Cr2AgS4 (C2/m, no. 12) by r2SCAN + SOC → magnetic hardness parameter 0.41, bound on the energy product 37 kJ/m³, spin magnetisation 0.46 T
Zn6AgCu (P-6m2, no. 187) by DFT (r2SCAN) → interband ε2 (0.5 eV) 22, interband ε2 (0.75 eV) 5.3, interband ε2 (1 eV) 3.5, interband ε2 (1.25 eV) 5.2, interband ε2 (1.5 eV) 5.3, interband ε2 (2 eV) 23
Al2Ca3Si3S12 (Ia-3d, no. 230) by hybrid DFT (HSE06) → calculated band gap 2.5 eV
ZnCu2 (Cmcm, no. 63) by DFT (r2SCAN) → resistivity times mean free path along worst axis 9.07 ×10⁻¹⁶ Ω m²
SnO5S (C2/c, no. 15), (100) facet, O termination above O and SnOS, from the bulk band edges by hybrid DFT (HSE06) → surface electron affinity 4.8 eV
K2GeSe3 (P-1, no. 2) by r2SCAN+rVV10 → calculated least direct gap 2.13 eV
rhombohedral MnNiLa2O6 (R-3, no. 148), 300 K by r2SCAN+U → cubic forces at classical thermal displacements percent of harmonic 14, four phonon percent of heat carrying phonons scattering 18, tunnelling percent of conductivity 15
Pt5HfP (P4/mmm, no. 123) by DFT (r2SCAN) → net magnetic moment 0.0 μB/atom
MnOHBr (C2/m, no. 12) by hybrid DFT (HSE06) → sizes of the largest moments within atomic spheres (Mn) 4.22 μB
AgKSe (P4/nmm, no. 129) by hybrid DFT (HSE06) → calculated band gap 1.4 eV
Al6AsP5 (Cm, no. 8), ε_[001] = +2%, uniaxial by DFT (r2SCAN) → volume 21 Å³/atom
ThLi2Rb2Te4 (C2/m, no. 12) by r2SCAN+rVV10 → distance to the next valence band 0.01 eV
Zn3Sc2Ca (P4/mmm, no. 123) by DFT (r2SCAN) → resistivity times mean free path along worst axis 23.3 ×10⁻¹⁶ Ω m²
CaLiSi2 (Pnma, no. 62) by DFT (r2SCAN) → density 2.13 g/cm³, energy above competing phases -14 meV/atom, cohesive energy 3.70 eV/atom, states at Fermi level 0.35 per eV per atom
trigonal BaSi2 (P-3m1) by hybrid DFT (HSE06) → lowest optical phonon at the zone centre (negative if imaginary) 140.2 cm⁻¹
Ni4Ca4Si3 (Cmcm, no. 63) by DFT (r2SCAN) → reflectance (450 nm) 46 %, reflectance (550 nm) 48 %, reflectance (633 nm) 56 %, reflectance (650 nm) 57 %
Ba3Pd4Sn2 (C2/m) by DFT (r2SCAN) → bulk modulus 54 GPa
BaSiP2 (C2/c, no. 15) by r2SCAN+rVV10 → mean Bader charge (Ba) 1.38 e, mean Bader charge (Si) 2.06 e, mean Bader charge (P) -1.72 e
cubic perovskite VRbF3 by r2SCAN+U → distance to the next valence band of its spin 0.00 eV
Y2Pt4In3Si (P-4m2) by DFT (r2SCAN) → mean Bader charge (Y) 1.81 e, mean Bader charge (Pt) -1.31 e, mean Bader charge (In) 0.46 e, mean Bader charge (Si) 0.24 e
AlIn2Hf9 (P4/mmm, no. 123), neutral V_In center, 24-site supercell by OFR2 → density of states within about 0.4 eV of the Fermi level 0.918 states/eV per atom
PdRu6Nb5 (Immm, no. 71) by DFT (r2SCAN) → unscreened plasma energy of free electrons 2.55 eV, least unscreened plasma energy over polarisations 2.35 eV, lowest plasmon 10.77 eV, sunlight absorbed by an opaque piece 39 %, daylight through a 10 nm film 10 %, width of hyperbolic range 0.00 eV
Bi25GaO39 (P1), interstitial Ga by r2SCAN with HSE06 band edges (remark: further charges may be stable) → transition level above valence band (+3/+1) 2.04 eV, transition level below conduction band (+3/+1) 1.38 eV
C4H2CsN3O4 (P21/c, no. 14) by r2SCAN+rVV10 → nearest neighbours (N–H) 1.04 Å, nearest neighbours (O–H) 1.05 Å, nearest neighbours (C–O) 1.22 Å, nearest neighbours (N–N) 1.31 Å, nearest neighbours (C–N) 1.34 Å, nearest neighbours (Cs–O) 3.04 Å